According to DFT-PBE, Ho2O2Te in P-3m1 (remark: another spin order may be lower) has a magnetic moment of 7.63 μB/formula unit.

At the DFT (LDA) level, tetragonal ScNi4P2 in P42/mnm shows a magnetic moment of 0.00 μB/formula unit.

According to r²SCAN+D4, zircon-type europium(III) vanadate has a magnetic moment of 6.0 μB/formula unit.

At the r²SCAN+U+rVV10 level, orthorhombic CoMoTeO6 in P21212 shows a magnetic moment of 0.00 μB/formula unit.

At the r²SCAN+D4 level, monoclinic CsV3Se2S in P21/m shows a magnetic moment of 0.00 μB/formula unit.

According to DFT-PBEsol, monoclinic MoAu5 in P2/m has a magnetic moment of 0.00 μB/formula unit.

According to r²SCAN+U, orthorhombic Ra2MnSiO6 in Pmc21 has a magnetic moment of 0.00 μB/formula unit.

According to DFT-r2SCAN, cubic Cs3NaAu4 in I-43m has a magnetic moment of 0.00 μB/formula unit.

At the DFT-r2SCAN level, trigonal Ca4Al4Si4H3 in P3m1 shows a magnetic moment of 0.92 μB/formula unit.

At the r²SCAN+U level, orthorhombic sodium cobalt oxide (NaCoO2) in Pna21 shows a magnetic moment of 0.00 μB/formula unit.

At the r²SCANh level, NaCu15Zn8Sn8S32 in P-4 shows a magnetic moment of 0.00 μB/formula unit.

According to DFT-r2SCAN, ZnSCl2 in C2 has a magnetic moment of 0.00 μB/formula unit.

At the DFT-r2SCAN level, tetragonal Pd2Bi in I4/mmm shows a magnetic moment of 0.00 μB/formula unit.

At the DFT-r2SCAN level, cubic HfZrTa4 in F-43m shows a magnetic moment of 1.9 μB/formula unit.

At the DFT-HSE06 level, Sn2IF3 in C2221 shows a magnetic moment of 0.00 μB/formula unit.

At the WC level, tetragonal FePdCu2 in P4mm (remark: another spin order may be lower) shows a magnetic moment of 3.07 μB/formula unit.